Calculated properties

Within r²SCAN+rVV10, RhTaTe₄ [Pmn2₁] is found to have an elastic stiffness constant C44 of 4.9 GPa, an elastic stiffness constant C55 of 18.9 GPa and an elastic stiffness constant C66 of 36.6 GPa.
ordered Ta₀.₅Nb₀.₅CoSi [P4̄m2] ((001) in-plane biaxial strain of +1.5%) was studied in DFT-r2SCAN (remark: without LO-TO splitting), where its highest optical phonon frequency at Γ equals 390 1/cm.
Within DFT-r2SCAN, ZnRhMg [Imma] is found to have a bulk resistivity times mean free path along the axis where the product is largest of 23.5 ×10⁻¹⁶ Ω m².
Within DFT-r2SCAN, Sn₄Rh₅Ba₂ [Fmmm] is found to have an optical dielectric constant (real part, 633 nm) of -0.48 and an imaginary permittivity ε″ at 633 nm of 13.
T2-MgAl2C2 [P-3m1] was studied in DFT-r2SCAN, where its rms vibrational amplitude of magnesium along a single axis at T = 0 K equals 0.057 angstrom, its rms vibrational amplitude of aluminum along a single axis at T = 0 K equals 0.044 angstrom and its rms vibrational amplitude of carbon along a single axis at T = 0 K equals 0.054 angstrom.
Within DFT-r2SCAN, pyrite-type SiN₂ (+1.5% [110] uniaxial strain, lateral dimensions fixed) (remark: without LO-TO splitting) is found to have a highest optical phonon frequency at Γ of 1011 1/cm.
AuY₃C₂ [P6₃/mmc] was studied in DFT-r2SCAN, where its principal EFG component Vzz at the C site equals 0.70 ×10²¹ V/m² and its EFG asymmetry (C) equals 0.00.
Within DFT-r2SCAN, Fe₇₂Co₁₅B₁₃ glass (at.%) (remark: a learned potential made the glass; this method failed its lab check) is found to have a phonon thermal conductivity at 300 K of 0.93 W/mK.